Computed values

Q: What does r2SCAN+rVV10 give for monoclinic Tl3AgCr4O14 (thallium silver chromium oxide) (#15)?
A: The ΔE_f is -1.59 eV/atom.

Q: What does r2SCAN give for MoIr3 (Pmmn)?
A: The ΔE_f is -0.33 eV/atom.